Compound & Symmetry & System & Method & Result \\
\hline
SnCuCoMg & F-43m & double counting: fixed, bands: pbesol, kelvin: 600 & PBEsol+DMFT at 600 K with a fixed double counting & spectral weight on magnetic ions normalised to the total at the poorer edge of the DMFT energy gap, assigned 0 if there is no gap or a broad band sets it 0.00 % \\
Os$_{5}$Mn$_{4}$Tc & P4/mmm & double counting: fixed, kelvin: 600 & PBEsol+DMFT at 600 K with a fixed double counting & spectral weight on magnetic ions normalised to the total at the poorer edge of the DMFT energy gap, assigned 0 if there is no gap or a broad band sets it 0.00 % \\
RuFeSi & Pnma & double counting: fixed, bands: pbesol, kelvin: 600 & PBEsol+DMFT at 600 K with a fixed double counting & spectral weight on magnetic ions normalised to the total at the poorer edge of the DMFT energy gap, assigned 0 if there is no gap or a broad band sets it 0.00 % \\
Ni2Pd7Sb & P4/nmm & double counting: fixed, bands: r2scan, kelvin: 600 & r²SCAN+DMFT at 600 K with a fixed double counting & spectral weight on magnetic ions normalised to the total at the poorer edge of the DMFT energy gap, assigned 0 if there is no gap or a broad band sets it 0.00 % \\
ZrTa3Fe7Co & P3m1 & double counting: fixed, bands: pbesol, kelvin: 600 & PBEsol+DMFT at 600 K with a fixed double counting & spectral weight on magnetic ions normalised to the total at the poorer edge of the DMFT energy gap, assigned 0 if there is no gap or a broad band sets it 0.00 % \\
MnO3 & R-3c & double counting: fixed, bands: pbesol, kelvin: 600 & PBEsol+DMFT at 600 K with a fixed double counting & spectral weight on magnetic ions normalised to the total at the poorer edge of the DMFT energy gap, assigned 0 if there is no gap or a broad band sets it 0.00 %; site-averaged persistent magnetic moment μ_Mn in DMFT 1.03 μB \\
Pd$_{2}$CoTe$_{2}$ & Ibam & double counting: fixed, bands: pbesol, kelvin: 600 & PBEsol+DMFT at 600 K with a fixed double counting & spectral weight on magnetic ions normalised to the total at the poorer edge of the DMFT energy gap, assigned 0 if there is no gap or a broad band sets it 0.00 % \\
KCu2Ni2S3 & P4mm & double counting: fixed, bands: r2scan, kelvin: 600 & r²SCAN+DMFT at 600 K with a fixed double counting & spectral weight on magnetic ions normalised to the total at the poorer edge of the DMFT energy gap, assigned 0 if there is no gap or a broad band sets it 0.00 % \\